Sc₆Rh₂Sn (space group Immm) was studied in r²SCAN, where its unit cell volume equals 767.2 Å³ and its number of formula units Z equals 4.

Within HSE06, Pd₃Sn (space group Fm-3m) is found to have a unit cell volume of 257.1 Å³, a number of atoms in the cell of 16 and a volume per atom of 16.07 Å³.

Within r2SCAN+rVV10, Pb2InGaTe5 (space group Pna21) is found to have a unit cell volume of 1252 Å³ and a number of formula units Z of 4.

NiInSn (space group Ima2) was studied in LDA, where its unit cell volume equals 211.4 Å³ and its number of atoms in the cell equals 12.

RhGa₂ (space group I4/mcm) was studied in PET-OMAD-S (machine-learned potential), where its unit cell volume (12 atoms) equals 186.5 Å³ and its volume per atom equals 15.54 Å³.

Fe₂SnSi (space group P-6m2) was studied in PBEsol, where its unit cell volume equals 178.3 Å³ and its number of formula units Z equals 3.

Within PBE, PaCo₂Si₂ (space group I4/mmm) is found to have a unit cell volume (Z = 2) of 148.3 Å³.

Within r²SCAN, Sr₄ZnCdP₂As₂ (space group Pm) is found to have a unit cell volume (10 atoms) of 289.4 Å³.